Simulation summary

* LaCuS2 in R-3m: r²SCAN calculated direct band gap 2.685 eV
* Br1 P1 Zn2 in #156, isolated sheet, 2 layers: SevenNet-l3i5+D3(BJ) (machine-learned potential) cleavage energy E_cl 0.30 J/m2
* Na2LiAlAs2 (sodium lithium aluminum arsenide) in #72: HSE calculated energy gap 2.01 eV
* ordered Mg2Si0.75Ge0.25 in #221: PET-OMAD-S (machine-learned potential) S-wave velocity of the polycrystalline material 4.170 km/s, elastic-constant Debye temperature T_D 495.1 K
* HfSnO4 (hafnium tin oxide) in #65: HSE calculated direct gap E_g^dir 4.15 eV, ρ 8.11 g cm⁻³, decomposition energy (negative if stable) 23 meV/atom
* CsLuSiS4 in P21/c: HSEsol E_f -1.59 eV per atom
* Rb3TaO8 (rubidium tantalum oxide) in #121: r²SCAN (remark: doubtful) hole conductivity effective mass (directional harmonic mean) 4.446 m_e
* EuH2 (europium hydride) in #62: r2SCAN+rVV10 ρ 6.51 g cm⁻³, decomposition energy (negative if stable) -49 meV/atom, cohesive energy 3.07 eV per atom
* RuNiSi4 (ruthenium nickel silicide) in #123: MACE-MPA-0 (machine-learned potential) (remark: doubtful: it relaxed to a cell whose proportions differ from the given one's by over 8%; without LO-TO splitting) maximum zone-center phonon frequency (no LO-TO splitting) 394 cm⁻¹
* Al4V2O11 (aluminum vanadium oxide) in #150: r2SCAN+U calculated energy gap 3.32 eV
* orthorhombic LaYO3: HSE calculated energy gap 6.31 eV
* cubic double perovskite Cs2AgCrBr6: r2SCAN+U ρ 4.79 g cm⁻³, decomposition energy (negative if stable) 11 meV/atom
* EuGe in Cmcm: GGA-PBE E_f -0.75 eV per atom
* B1 Bi1 O3 in #167: r2SCAN+rVV10 E_f -2.01 eV per atom
* Th2Mn3Fe in C2: r²SCAN ρ 9.67 g cm⁻³, cohesive energy 4.32 eV per atom, total DOS at the Fermi energy 1.09 per eV per atom
* H2 O3 Si2 in #150: GGA-PBE E_f -1.77 eV per atom
* PdGaAl intermetallic in #62: r²SCAN width of the photon-energy interval showing hyperbolic behaviour 0.00 eV, CIE 1976 a,b chroma 28, CIE 1976 lightness (L*) 88, a* (redness/greenness) 3, b* component in CIE L*a*b* color space 28, smallest eigenvalue of the plasma frequency tensor 8.00 eV
* Bi1 I2 S2 Y1 in #25: r2SCAN+D4 net magnetic moment μ 0.00 μ_B/atom
* LiVI3 (lithium vanadium iodide) in #161: r2SCAN+rVV10 E_f -1.00 eV per atom
* cubic BP, -2% uniaxial strain along [111]: revPBE E(ε) − E(0) 6.072 meV/atom, uniaxial stress σ (positive in tension) -8.351 GPa
* K2Se3 (potassium selenide) in #36: r²SCAN optical permittivity ε_opt 5.77
* Ruddlesden-Popper Ba2SnO4 in I4/mmm, +1.6% uniaxial strain along [001]: rigid-ion Morse (force field) E(ε) − E(0) 1.950 meV/atom, uniaxial stress σ (positive in tension) 2.341 GPa
* As1 Br1 Sn1 in #164: r2SCAN+rVV10 V/N 31.7 Å^3/atom
* B3 Ga1 H3 in #225: the learned potential PET-MAD, at its own relaxed structure and not DFT's volume per atom (ML potential) 10.72 Å^3/atom, E_f (MLIP) 0.092 eV per atom, energy relative to competing phases (MLIP) 220 meV/atom